C12H12Br2Cl2CuN2 in P-1 / HSE06+D3 / total magnetic moment per atom: 0.03 Bohr magnetons per atom
NbRh3 in Pm-3m / PET-OMat-S (machine-learned potential) / lowest zone-center optical phonon frequency (negative if imaginary): 145.3 cm^-1
hexagonal AsS3SeTl3 in P63, no. 173 / r2SCAN+rVV10 / E_f: -0.33 eV per atom
cubic NiO6Sr2W / r2SCAN+U / W quadrupolar asymmetry parameter ηQ: 0.00 / electric field gradient Vzz at O: 2.73 ×10²¹ V/m² / O quadrupolar asymmetry parameter ηQ: 0.00 / magnitude of the O quadrupole coupling constant: 1.69 MHz / highest O NQR frequency: 0.507 MHz
CsTmZnTe3 in Cmcm / r2SCAN+rVV10 / √⟨u²⟩ per Cartesian component for Cs at 0 K: 0.050 Å / √⟨u²⟩ per Cartesian component for Tm at 0 K: 0.038 Å / √⟨u²⟩ per Cartesian component for Zn at 0 K: 0.051 Å / √⟨u²⟩ per Cartesian component for Te at 0 K: 0.041 Å
hexagonal OSrTeZn in P63mc, no. 186, carriers: holes / full matrix elements in PBEsol, on HSE06's bands / hole mobility μh (full matrix elements): 78 cm²/Vs
triclinic C16H20CoN14S2 in P-1, no. 2 / r2SCAN+rVV10 / magnitude of the S quadrupole coupling constant: 34.8 MHz / highest S NQR frequency: 17.4 MHz
monoclinic Cl3ErNY in C2/m, no. 12 / r2SCAN+rVV10 / shortest Er–N distance: 2.20 Å / shortest Y–N distance: 2.28 Å / shortest Er–Cl distance: 2.71 Å / shortest Y–Cl distance: 2.76 Å
trigonal FMoO in P3m1, no. 156 / r2SCAN+U+rVV10 shifted to the HSE06 gap / n⊥c (λ = 589 nm): 2.27 / nc(589 nm): 1.98
orthorhombic Sr-Rh-Ga compound SrRhGa4 in Pmma, no. 51 / r²SCAN / maximum ρλ over the transport axes: 28.9 ×10⁻¹⁶ Ω m²
monoclinic lanthanum yttrium scandium sulfide (La2YScS6) in P21/c, no. 14 / r²SCAN / root-mean-square displacement of lanthanum atoms along a at 298 K: 0.106 Å / √⟨u_b²⟩ of La at 298 K: 0.086 Å / u_rms of La along c at 298 K: 0.111 Å / root-mean-square displacement of yttrium atoms along a at 298 K: 0.092 Å / √⟨u_b²⟩ of Y at 298 K: 0.084 Å / u_rms of Y along c at 298 K: 0.092 Å
monoclinic B8CuDy2O16 in P21/c, no. 14 / r2SCAN+U / occupation n_5d per Dy atom: 1.1 / occupied Dy 5d band center relative to the valence band maximum: -3.67 eV / occupation n_3d per Cu atom: 9.2 / occupied Cu 3d band center relative to the valence band maximum: -2.89 eV / occupation n_2p per B atom: 1.1 / occupied B 2p band center relative to the valence band maximum: -5.62 eV
monoclinic thallium protactinium chloride (TlPaCl5) in C2/c, no. 15 / r2SCAN+rVV10 / occupation n_6s per Tl atom: 2.0 / occupied Tl 6s band center relative to the valence band maximum: -5.08 eV / occupation n_6p per Tl atom: 0.6 / occupation n_6d per Pa atom: 2.1 / occupation n_5f per Pa atom: 1.8 / occupied Pa 5f band center relative to the valence band maximum: -1.53 eV
cubic CdF3Rb in Pm-3m, no. 221, (100) slab, top layer CdF2, then RbF, from the bulk band edges / r²SCAN / VBM depth below vacuum: 6.57 eV
orthorhombic calcium ytterbium bromide (CaYbBr4) in Cmmm, no. 65 / r2SCAN+rVV10 / E_above_hull: 18 meV atom⁻¹ / crystal binding energy relative to isolated atoms: 3.95 eV per atom / ρ_calc: 4.48 g/cm^3 / ΔHf (incl. SOC): -2.197 eV per atom
CaCdGe2N4 in Pc, (010) surface, against: water / r2SCAN+rVV10 / surface semilocal IP: 4.51 eV / depth of the conduction band minimum below the vacuum level in semilocal DFT: 2.63 eV